{"compound": "SrIr2P2", "space_group": "P3221", "system": "electrons", "method": "r²SCAN + spin-orbit coupling", "remark": "The undoped crystal's own electrons and holes change the coefficient by 10 μV/K or more up to 10¹⁸ per cm³ at 300 K, up to 10²⁰ at 600 K and up to 10²⁰ at 900 K, and the second set's often at heavier doping and lower temperature too. Those values hang on the gap, and on giving electrons and holes the same relaxation time. r2SCAN usually makes a gap too narrow. HSE06 gives these bands a gap of 0.51 eV", "S (600 K, doping 1e+18 cm⁻³) [μV/K]": -63, "S (600 K, doping 1e+19 cm⁻³) [μV/K]": -137, "S (600 K, doping 1e+20 cm⁻³) [μV/K]": -275, "S (600 K, doping 1e+21 cm⁻³) [μV/K]": -125}
{"compound": "Sb2OSe2", "space_group": "C2/m", "system": "holes", "method": "r²SCAN + spin-orbit coupling", "remark": "The undoped crystal's own electrons and holes change the coefficient by 10 μV/K or more up to 10¹⁹ per cm³ at 900 K, and the second set's often at heavier doping and lower temperature too. Those values, of which some even have their sign reversed, hang on the gap, and on giving electrons and holes the same relaxation time. r2SCAN usually makes a gap too narrow. HSE06 gives these bands a gap of 1.35 eV", "S (600 K, doping 1e+18 cm⁻³) [μV/K]": 755, "S (600 K, doping 1e+19 cm⁻³) [μV/K]": 558, "S (600 K, doping 1e+20 cm⁻³) [μV/K]": 360, "S (600 K, doping 1e+21 cm⁻³) [μV/K]": 166}
{"compound": "BaLa2Se4", "space_group": "I-42d", "system": "holes", "method": "HSE06 + spin-orbit coupling", "S (600 K, doping 1e+18 cm⁻³) [μV/K]": 669, "S (600 K, doping 1e+19 cm⁻³) [μV/K]": 472, "S (600 K, doping 1e+20 cm⁻³) [μV/K]": 286, "S (600 K, doping 1e+21 cm⁻³) [μV/K]": 124}
{"compound": "Ca2(Se2O5)(SeO3)", "space_group": "P-1", "system": "electrons", "method": "r²SCAN + spin-orbit coupling", "S (600 K, doping 1e+18 cm⁻³) [μV/K]": -712, "S (600 K, doping 1e+19 cm⁻³) [μV/K]": -513, "S (600 K, doping 1e+20 cm⁻³) [μV/K]": -315, "S (600 K, doping 1e+21 cm⁻³) [μV/K]": -114}
{"compound": "Sn3As2Te2S4", "space_group": "R-3m", "system": "electrons", "method": "r²SCAN + spin-orbit coupling", "remark": "The undoped crystal's own electrons and holes change the coefficient by 10 μV/K or more up to 10¹⁸ per cm³ at 300 K, up to 10¹⁹ at 600 K and up to 10²⁰ at 900 K, and the second set's often at heavier doping and lower temperature too. Those values, of which some even have their sign reversed, hang on the gap, and on giving electrons and holes the same relaxation time. r2SCAN usually makes a gap too narrow. HSE06 gives these bands a gap of 0.18 eV", "S (600 K, doping 1e+18 cm⁻³) [μV/K]": 88, "S (600 K, doping 1e+20 cm⁻³) [μV/K]": -137, "S (600 K, doping 1e+21 cm⁻³) [μV/K]": -74}
{"compound": "MgZn3O4", "space_group": "Pmn2_1", "system": "holes", "method": "HSE06 + spin-orbit coupling", "S (600 K, doping 1e+18 cm⁻³) [μV/K]": 782, "S (600 K, doping 1e+19 cm⁻³) [μV/K]": 584, "S (600 K, doping 1e+20 cm⁻³) [μV/K]": 387, "S (600 K, doping 1e+21 cm⁻³) [μV/K]": 198}
{"compound": "Sr2TiO4", "space_group": "P2_1/c", "system": "holes", "method": "r²SCAN + spin-orbit coupling", "remark": "The holes are so heavy that they may hop rather than move in bands, which the calculation assumes", "S (600 K, doping 1e+18 cm⁻³) [μV/K]": 780, "S (600 K, doping 1e+19 cm⁻³) [μV/K]": 582, "S (600 K, doping 1e+20 cm⁻³) [μV/K]": 384, "S (600 K, doping 1e+21 cm⁻³) [μV/K]": 188}
{"compound": "pilsenite (Bi4Te3)", "space_group": "R-3m", "system": "holes", "method": "r²SCAN + spin-orbit coupling", "remark": "The undoped crystal's own electrons and holes change the coefficient by 10 μV/K or more up to 10¹⁹ per cm³ at 300 K, up to 10²⁰ at 600 K and up to 10²⁰ at 900 K, and the second set's often at heavier doping and lower temperature too. Those values, of which some even have their sign reversed, hang on the overlap, and on giving electrons and holes the same relaxation time. r2SCAN can close a real gap", "S (600 K, doping 1e+18 cm⁻³) [μV/K]": -72, "S (600 K, doping 1e+19 cm⁻³) [μV/K]": -57, "S (600 K, doping 1e+20 cm⁻³) [μV/K]": 79}
{"compound": "olivine-type MgAl2S4", "system": "electrons", "method": "r²SCAN + spin-orbit coupling", "S (600 K, doping 1e+18 cm⁻³) [μV/K]": -598, "S (600 K, doping 1e+19 cm⁻³) [μV/K]": -400, "S (600 K, doping 1e+20 cm⁻³) [μV/K]": -208, "S (600 K, doping 1e+21 cm⁻³) [μV/K]": -59}